First-principles data

Boltzmann equation in r2SCAN+U, with Y's mass set to 22.2 predicts that pyrochlore Y₂Mn₂O₇ (temperature: 300, mass of: Y, mass: 22.2) has an average phonon linewidth-to-frequency ratio at 300 K from the r2SCAN+U Boltzmann transport equation with the mass of one element modified of 1.80 %, an off-diagonal fraction of the phonon thermal conductivity at 300 K in an r2SCAN+U BTE calculation with the mass of one atomic species changed of 8.00 %, a τ_4ph⁻¹/τ_tot⁻¹ of heat-carrying modes (300 K, BTE, r²SCAN+U, modified mass for one element) of 5.0 % and a mean free path Λ_50 at which the normalised cumulative κ_lat reaches 0.5 (r²SCAN+U BTE, one element's mass modified, T = 300 K) of 48.2 nm.